First-principles data

CuBSe2 (P-4m2); r2SCAN+rVV10; ΔE<sub>f</sub>: -0.09 eV atom⁻¹
Na3PuV2S6 (C2/m); r²SCAN; electron DOS mass m<sub>de</sub>: 13 m_e; N<sub>c</sub> at room temperature: 1.2e+21 per cm³; ΔE to next CB (same spin): 0.03 eV; ΔE from CBM to opposite-spin CBM: 1.34 eV; hole eff. mass: 3.0 m_e; m*<sub>DOS</sub>,h: 4.1 m_e